DFT results

Mo3InTe3 (P63/m) by r2SCAN+rVV10 → unit cell volume (14 atoms) 354.8 Å³
SnIn2SrN4 (R3m) by r2SCAN → cell volume (hexagonal axes, 24 atoms) 360.7 Å³
InAlTe3 (P63/mmc) by revPBE+D3(BJ) → volume of the conventional unit cell 303.7 Å³, number of formula units Z 2, volume per atom 30.37 Å³
ThClF3 (R-3m) by HSE06 → volume of the unit cell (hexagonal axes, Z = 3) 268.5 Å³
CoRu (P3m1) by MACE-MPA-0 (machine-learned potential) → unit cell volume 75.48 Å³, number of atoms in the cell 6
SiGeO4 (Cmmm) by PBEsol → volume of the unit cell 103.5 Å³, number of atoms in the cell 12, volume per atom 8.623 Å³
PtFe2 (I41/amd) by r2SCAN → volume of the unit cell 321.1 Å³, number of formula units Z 8
YCuSe2 (P3m1) by r2SCANh → unit cell volume 92.68 Å³, number of atoms in the cell 4